Calculated properties

When LaPtBiO (No. 129) is calculated with MACE-MPA-0 (machine-learned potential) (remark: doubtful: it relaxed to a cell whose proportions differ from the given one's by over 8%), the cell volume is 174.7 Å³ and the number of formula units Z is 2. We ran DFT-PBEsol on SnSiC (No. 164) and found that its conventional cell volume (6 atoms) is 106.0 Å³. We ran DFT-PBEsol on LaFeSi (No. 129) and found that its unit-cell volume (Z = 2) is 115.0 Å³. When CaFeRuO4 (No. 62) is calculated with r2SCAN+U, the unit cell volume is 302.7 Å³ and the number of formula units Z is 4. When Ba2ZrRuO6 (No. 225) is calculated with MACE-MPA-0 (machine-learned potential), the unit cell volume is 571.9 Å³ and the number of formula units Z is 4. We ran DFT-PBEsol on HfFe2Al (No. 225) and found that its unit cell volume (16 atoms) is 210.0 Å³. We ran r2SCAN+rVV10 on Ba3In4O9 (R32) and found that its conventional cell volume (hexagonal axes, 48 atoms) is 732.0 Å³. When VMoP2 (No. 194) is calculated with DFT (r2SCAN), the unit cell volume (Z = 2) is 110.6 Å³.